Calculated properties

Crystal  Space group  Functional  Remark  Result
amorphous Hf–Si–O (25.3 at.% Hf, 8 at.% Si and 66.7 at.% O)  -  r2SCAN with HSE06's shift  a learned potential made the glass  theoretical Tauc bandgap E_g 5.710 eV; index of refraction at 633 nm 1.950
GeSi2  I41/amd  r2SCAN+rVV10  -  formation enthalpy 0.0 eV per atom
CdZn3Se3Te  Pmm2  HSE06  -  wavenumber of the lowest-lying optical phonon at the Brillouin zone centre (negative if imaginary) 47.42 1/cm
Ga2InLa3  P4/mmm  r2SCAN  -  ρ × λ (worst axis) 49.8 ×10⁻¹⁶ Ω m²